Calculated properties

Compound & Symmetry & Theory & Result \\
\hline
BeZn5S4Te2 & R3 & r2SCAN & cell volume (hexagonal axes, Z = 3) 768.9 Å³ \\
LuOI & P4/nmm & PBE+D3(BJ) & unit cell volume (Z = 2) 134.9 Å³ \\
Li2O & Fm-3m & r2SCAN & conventional cell volume (12 atoms) 95.64 Å³ \\
Au2SeSO8 & P-4, no. 81 & SOGGA & conventional cell volume (12 atoms) 168.6 Å³; volume per atom 14.05 Å³ \\
Ti$_2$Se & P4/nmm, tetragonal & PET-OMAD-S (machine-learned potential) & unit cell volume (Z = 2) 105.8 Å³ \\
InO & I4/mmm, tetragonal & rev-vdW-DF2 & cell volume 148.2 Å³; number of atoms in the cell 8 \\
ordered Ba$_{0.5}$Ca$_{0.5}$NiSi & Pmc2$_1$, orthorhombic & r2SCAN & unit cell volume (12 atoms) 263.6 Å³ \\
GaRu$_2$Ca$_2$Si & P4mm, tetragonal & PET-MAD-S 1.6 (machine-learned potential) & conventional cell volume 125.4 Å³; number of formula units Z 1 \\
SnIn$_2$Pt$_2$PdY$_3$ & Amm2, orthorhombic & r2SCAN & cell volume V (18 atoms) 388.4 Å³; volume per atom 21.58 Å³ \\
Co$_5$Pd$_4$Fe$_2$Mn & Pmm2, orthorhombic & SevenNet-l3i5 (machine-learned potential) & cell volume (Z = 1) 153.5 Å³; volume per atom 12.79 Å³ \\
La2CoCuO6 & R-3 & PET-OMat-S (machine-learned potential) & unit cell volume (hexagonal axes) 351.7 Å³; number of atoms in the cell 30 \\
CrLiNaO$_4$ & I$\bar{4}$, tetragonal & PET-OMat-S (machine-learned potential) & volume of the unit cell 215.9 Å³; number of formula units Z 2; volume per atom 15.42 Å³ \\
Al$_4$FeMo$_2$B$_2$ & Pmmn, orthorhombic & r2SCAN & unit cell volume (Z = 2) 216.7 Å³ \\
Ga$_5$Sc$_3$ & Pnma, orthorhombic & r2SCAN+rVV10 & volume of the conventional unit cell (32 atoms) 570.9 Å³ \\
HgBeGe$_2$P$_4$ & C2, monoclinic & r2SCAN & cell volume V 317.0 Å³; number of formula units Z 2 \\
ordered Ge$_{1.5}$Si$_{1.5}$N$_4$ & P$\bar{6}$, hexagonal & MACE-MPA-0 (machine-learned potential) & volume of the conventional unit cell 162.0 Å³; number of atoms in the cell 14; volume per atom 11.57 Å³ \\